When glassy La₂O₃–Lu₂O₃ (77 mol% La₂O₃, 23 mol% Lu₂O₃) is calculated with r2SCAN+rVV10 (remark: a learned potential made the glass), the ε_∞ is 4.23 and the total static dielectric constant is 23.9. When Rh6CuGa5 (space group Cmmm) is calculated with r2SCAN, the Im ε_inter at ħω = 0.5 eV is 32, the Im ε_inter at ħω = 0.75 eV is 21, the Im ε_inter at ħω = 1 eV is 20, the Im ε_inter at ħω = 1.25 eV is 22, the Im ε_inter at ħω = 1.5 eV is 22 and the Im ε_inter at ħω = 2 eV is 18. When germanium(IV) sulfide (space group P4₂/nmc, No. 137) is calculated with r2SCAN+D4, the formation energy from the elements is -0.4 eV atom⁻¹. Experiment gives GeS2 (phase not stated) a formation enthalpy of -125.4 kJ/mol (298 K). When Rh₁₄CuZn (space group P4/mmm, No. 123) is calculated with r2SCAN, the real part of the relative permittivity at 633 nm is -34 and the imaginary dielectric function ε_2(633 nm) is 29. We ran HSE06 with spin–orbit coupling on a Si₀.₁₈₇₅Ge₀.₈₁₂₅/Ge₀.₉₀₆₂₅Sn₀.₀₉₃₇₅ heterostructure (substrate: Ge(001)) and found that its conduction band discontinuity ΔE_c (positive if higher in Ge₀.₉₀₆₂₅Sn₀.₀₉₃₇₅) is -0.0498 eV, its valence band discontinuity ΔE_v (positive if higher in Si₀.₁₈₇₅Ge₀.₈₁₂₅) is -0.315 eV, its calculated energy gap of Si₀.₁₈₇₅Ge₀.₈₁₂₅ is 0.824 eV and its calculated energy gap of Ge₀.₉₀₆₂₅Sn₀.₀₉₃₇₅ is 0.459 eV. We ran r2SCAN on glassy Al₀.₇₄Hf₀.₂₆O₁.₁₃N₀.₃₄ (remark: a learned potential made the glass) and found that its static relative permittivity ε_r is 12.3. When C8H6S2 (space group P21/c) is calculated with r2SCAN+rVV10, the energy above the hull (EAH) is 193 meV per atom, the cohesion energy is 5.04 eV atom⁻¹ and the density is 1.50 g cm⁻³. We ran r2SCAN+U+rVV10 on TiGe₂F₈ (space group C2/m, No. 12) and found that its energy above the hull (EAH) is 31 meV per atom and its density is 3.67 g cm⁻³.